MACE-MPA-0 (machine-learned potential) predicts that RuRh (space group P-3m1) has a cell volume V (Z = 2) of 55.82 Å³ and a volume per atom of 13.95 Å³.